We ran DFT (r2SCAN) on ordered Sc0.2Ga0.4Al0.4N (R3m) ((0001) plane strained biaxially by +0.5%) and found that its volume per atom is 11.7 Å³/atom.
We ran DFT (r2SCAN) on Fe1 V4 (C2/m) and found that its maximum ρλ over the transport axes is 9.87 ×10⁻¹⁶ Ω m² and its current spin polarisation P is 34 %.